{"formula": "PuH2", "sg": "Fm-3m", "xc": "DFT (r2SCAN)", "R(450 nm) [%]": 25, "R(550 nm) [%]": 31, "R(633 nm) [%]": 42, "R(650 nm) [%]": 43}
{"formula": "HfCo3B2", "sg": "P6/mmm", "xc": "DFT (r2SCAN)", "absolute value of eQV_zz/h at the cobalt nucleus [MHz]": 29.2, "highest pure quadrupole resonance frequency of cobalt [MHz]": 6.08, "EFG Vzz (B) [×10²¹ V/m²]": -0.73, "asymmetry parameter of the electric field gradient at B": 0.00, "absolute value of eQV_zz/h at the boron nucleus [MHz]": 0.719, "highest pure quadrupole resonance frequency of boron [MHz]": 0.360}